Computed values

compound & symmetry & system & theory & longest distance from Pd to its first shell of neighbours [Å] & strain normal to the (010) plane [%] \\
\hline
VPd2 & Immm & -1% biaxial strain in the (010) plane & DFT (r2SCAN) & 2.752 & 1.378 \\